Task: estimate the r2SCAN+DMFT at 600 K with J = 1.4 eV and a fixed double counting, paramagnetic, with an assumed rate for phonons result for ε-Fe3Ge (j: 1.4, double counting: fixed, bands: r2scan, kelvin: 600).
Answer: paramagnet's resistivity at 600 K by DMFT 177 μΩ cm and paramagnet's Seebeck coefficient at 600 K by DMFT -6.1 μV/K

Q: What does r2SCAN+DMFT at 600 K with J = 0.4 eV and a fixed double counting, paramagnetic, with an assumed rate for phonons give for L12 Ni3Fe (Pm-3m) (j: 0.4, double counting: fixed, bands: r2scan, kelvin: 600)?
A: The paramagnet's resistivity at 600 K by DMFT is 37 μΩ cm.